Computed values

formula & symmetry & case & measured & theory & remark & result \\
\hline
FeCoP2 & Pmn21 & - & - & DFT-r2SCAN & - & interband ε2 (3 eV) 12; interband ε2 (5 eV) 14 \\
CaLaAuGa & F4̄3m, no. 216 & - & - & PET-OMat-S (machine-learned potential) & - & lowest optical phonon at the zone centre (negative if imaginary) 57.74 cm⁻¹ \\
NbRu₂Al & Fm3̄m, no. 225 & - & - & DFT-r2SCAN & without LO-TO splitting & highest zone-center phonon frequency 307 cm-1 \\
Y₄CO₃ & P2/c, no. 13 & - & - & DFT-r2SCAN & - & interband ε2 (3 eV) 2.8; interband ε2 (5 eV) 2.2 \\
hexagonal gadolinium oxide & P3̄m1, no. 164 & - & - & DFT-r2SCAN & - & mean electron effective mass 2.40 m_e \\
CuScHfS₄ & Imma, no. 74 & F_{S} defect, 8i site at (0.24, 0.25, 0.01), under the growth conditions most favorable for the defect & - & r2SCAN with HSE06 band edges & further charges may be stable & formation energy with Fermi level at valence band top (charge +1) -0.09 eV; formation energy with Fermi level at valence band top (charge 0) 0.81 eV \\
Ta₂Nb₃ & I4/mmm, no. 139 & - & Nb0.6Ta0.4 (alloy, Im-3m): Debye temperature 260 K & PET-OMat-S (machine-learned potential) & - & elastic constant C44 4.65 GPa; Poisson's ratio (Hill average) 0.464; longitudinal speed of sound in a polycrystal 4.065 km/s; transverse speed of sound in a polycrystal 1.060 km/s; elastic Debye temperature 136.7 K \\
Sc₃Se₂S & Immm, no. 71 & ε = +2% along [001], all other strain components zero & - & SevenNet-0 (machine-learned potential) & - & lowest optical phonon at the zone centre (negative if imaginary) 75.29 cm⁻¹ \\
Pt₅Ni₄Ag & P4/mmm, no. 123 & - & - & DFT-PBEsol & - & net magnetic moment 0.39 μB/atom \\
Al₃As₂P & Imm2, no. 44 & - & - & MACE-MPA-0+D3(BJ) (machine-learned potential) & - & volume 21.8 Å³/atom \\
Mg₂Zn₃CdS₂Se₄ & P1, no. 1 & - & - & PBEsol+U & - & calculated band gap 1.86 eV \\
Na4Dy3ScTe8 & R-3m & - & - & DFT-HSE06 & 4f levels left out & calculated band gap with spin-orbit coupling 1.34 eV \\
CsIn5(TeO3)4Br8 & P1 & - & - & r2SCAN+rVV10 & - & shear modulus 15 GPa; Young's modulus 39 GPa \\
Sc₆C₂AsS₃ & C2/m, no. 12 & - & - & DFT-r2SCAN & metallic, and in good metals electrons carry most of the heat & bulk over shear modulus 1.38; longitudinal sound speed 7.60 km/s; transverse sound speed 4.61 km/s; mean sound speed 5.10 km/s; Debye temperature 595 K; minimum lattice thermal conductivity 1.4 W/(m K) \\
NbNiGe & Pnma, no. 62 & - & - & DFT-r2SCAN & - & mean phonon frequency (Nb) 173 cm-1; mean phonon frequency (Ni) 196 cm-1; mean phonon frequency (Ge) 214 cm-1 \\
(101̄0) SrRh₂O₆ surface & P3̄1m, no. 162 & terminated by a half layer of SrO₂, with Rh beneath, from the bulk band edges & - & DFT-r2SCAN & - & surface ionization energy 5.11 eV \\